NbO₂ (space group C2/m), conduction electrons
functional: HSE06 + SOC
highest power factor over relaxation time (300 K): 7.2 ×10¹⁰ W/(m K² s)
highest power factor over relaxation time (600 K): 16 ×10¹⁰ W/(m K² s)
highest power factor over relaxation time (900 K): 22 ×10¹⁰ W/(m K² s)

In₂ZnSe₄ (space group R3m)
functional: vdW-DF-cx
lowest optical phonon at the zone centre (negative if imaginary): 18.09 cm⁻¹